Calculated properties

[HSE06+SOC] strontium tungsten oxide [P4/nbm, No. 125], p-type transport: peak τ-scaled power factor σS²/τ at 300 K = 32 ×10¹⁰ W/(m K² s), peak τ-scaled power factor σS²/τ at 600 K = 46 ×10¹⁰ W/(m K² s), peak τ-scaled power factor σS²/τ at 900 K = 49 ×10¹⁰ W/(m K² s)